1. Y₂Hf₃N₆ (space group C2/m), temperature: 300, mass of: Y, mass: 178.5: Boltzmann equation in the hybrid HSE06, with Y's mass set to 178.5 off-diagonal share of the phonon thermal conductivity at room temperature in an HSE06 BTE calculation with the mass of one atomic species changed 10.30 %, HSE06-BTE ratio of four-phonon to total scattering for heat-conducting modes at room temperature, with the mass of one atomic species altered 17.4 %, median mean free path for heat conduction at room temperature from the phonon Boltzmann equation with HSE06 and a modified mass for one element 8.1 nm, a-axis lattice thermal conductivity at room temperature (BTE, HSE06, atomic mass of one element modified) 4.70 W/(m K), κ_L along b at room temperature (BTE, HSE06, one element's mass modified) 3.50 W/(m K), c-axis lattice thermal conductivity κ_l at room temperature from Boltzmann transport with the HSE06 hybrid functional and a modified mass for one element 4.10 W/(m K)